Within r²SCAN, Rb4IO6 (R-3c, No. 167) is found to have an energy above the convex hull of 43 meV/atom, an atomisation energy per atom of 3.12 eV atom⁻¹, an electronic density of states at the Fermi level N(EF) of 0.59 per eV per atom, a band value of the electronic specific heat coefficient of 15.2 mJ/(mol K²), a density of 4.20 g/cm^3 and a formation energy per atom including spin-orbit coupling of -1.180 eV atom⁻¹. Within r²SCAN, ScV6Ge6 (P6/mmm) is found to have an energy above the convex hull of 1 meV/atom, an atomisation energy per atom of 4.72 eV atom⁻¹, an electronic density of states at the Fermi level N(EF) of 0.23 per eV per atom, a band value of the electronic specific heat coefficient of 7.2 mJ/(mol K²) and a density of 6.70 g/cm^3. Zr3Mn (Immm, No. 71) was studied in r²SCAN, where its energy above the convex hull equals 107 meV/atom, its atomisation energy per atom equals 5.03 eV atom⁻¹, its electronic density of states at the Fermi level N(EF) equals 0.97 per eV per atom, its band value of the electronic specific heat coefficient equals 9.12 mJ/(mol K²) and its density equals 6.38 g/cm^3. Within r²SCAN, Cu6GeTaS8 (P63mc, No. 186) is found to have an energy above the convex hull of 21 meV/atom, an atomisation energy per atom of 4.23 eV atom⁻¹, an electronic density of states at the Fermi level N(EF) of 0.42 per eV per atom, a band value of the electronic specific heat coefficient of 16.0 mJ/(mol K²), a density of 4.88 g/cm^3 and a formation energy per atom including spin-orbit coupling of -0.553 eV atom⁻¹. HfTiSnC (P63mc, No. 186) was studied in r²SCAN, where its energy above the convex hull equals 19 meV/atom, its atomisation energy per atom equals 6.28 eV atom⁻¹, its electronic density of states at the Fermi level N(EF) equals 0.40 per eV per atom, its band value of the electronic specific heat coefficient equals 3.80 mJ/(mol K²), its density equals 9.19 g/cm^3 and its formation energy per atom including spin-orbit coupling equals -0.798 eV atom⁻¹. Within r²SCAN, Cu2F3 (C2/c) is found to have an energy above the convex hull of 112 meV/atom, an atomisation energy per atom of 3.62 eV atom⁻¹, an electronic density of states at the Fermi level N(EF) of 0.29 per eV per atom, a band value of the electronic specific heat coefficient of 3.40 mJ/(mol K²) and a density of 5.16 g/cm^3. Within r²SCAN, TaWIr2 (P4/mmm, No. 123) is found to have an energy above the convex hull of 67 meV/atom, an atomisation energy per atom of 8.02 eV atom⁻¹, an electronic density of states at the Fermi level N(EF) of 0.63 per eV per atom, a band value of the electronic specific heat coefficient of 5.96 mJ/(mol K²), a density of 20.29 g/cm^3 and a formation energy per atom including spin-orbit coupling of -0.473 eV atom⁻¹. Fe2AlGe (P4/mmm, No. 123) was studied in r²SCAN, where its energy above the convex hull equals 175 meV/atom, its atomisation energy per atom equals 4.20 eV atom⁻¹, its electronic density of states at the Fermi level N(EF) equals 0.73 per eV per atom, its band value of the electronic specific heat coefficient equals 6.88 mJ/(mol K²) and its density equals 7.16 g/cm^3. Within r²SCAN, Eu2PdAuIn4 (Amm2, No. 38) is found to have an energy above the convex hull of 3 meV/atom, an atomisation energy per atom of 3.37 eV atom⁻¹, an electronic density of states at the Fermi level N(EF) of 0.62 per eV per atom, a band value of the electronic specific heat coefficient of 11.76 mJ/(mol K²), a density of 9.18 g/cm^3 and a formation energy per atom including spin-orbit coupling of -0.697 eV atom⁻¹. Within r²SCAN, ordered Hf0.5Ti1.5Rh3 (P21/m, No. 11) is found to have an energy above the convex hull of 29 meV/atom, an atomisation energy per atom of 6.16 eV atom⁻¹, an electronic density of states at the Fermi level N(EF) of 0.56 per eV per atom, a band value of the electronic specific heat coefficient of 6.60 mJ/(mol K²), a density of 10.45 g/cm^3 and a formation energy per atom including spin-orbit coupling of -0.848 eV atom⁻¹. Within r²SCAN, FeRu4Ga3 (P4/mmm, No. 123) is found to have an energy above the convex hull of 27 meV/atom, an atomisation energy per atom of 5.05 eV atom⁻¹, an electronic density of states at the Fermi level N(EF) of 0.82 per eV per atom, a band value of the electronic specific heat coefficient of 15.44 mJ/(mol K²) and a density of 10.42 g/cm^3. Sc2PtAlS (P4/nmm, No. 129) was studied in r²SCAN, where its energy above the convex hull equals 93 meV/atom, its atomisation energy per atom equals 5.55 eV atom⁻¹, its electronic density of states at the Fermi level N(EF) equals 0.54 per eV per atom, its band value of the electronic specific heat coefficient equals 6.30 mJ/(mol K²), its density equals 6.36 g/cm^3 and its formation energy per atom including spin-orbit coupling equals -1.493 eV atom⁻¹.